Calculated properties

| formula | symmetry | functional | result |
|---|---|---|---|
| CuInS₄Y₂ | Cmcm, #63 | r2SCAN | average Bader volume of Y 14.5 Å^3; average Bader volume of Cu 13.2 Å^3; average Bader volume of In 26.7 Å^3; average Bader volume of S 28.3 Å^3 |
| Cl₆Cs₂KMn | I4/mmm, #139 | r2SCAN+U+rVV10 | average Bader volume of Cs 39.2 Å^3; average Bader volume of K 18.7 Å^3; average Bader volume of Mn 9.3 Å^3; average Bader volume of Cl 32.4 Å^3 |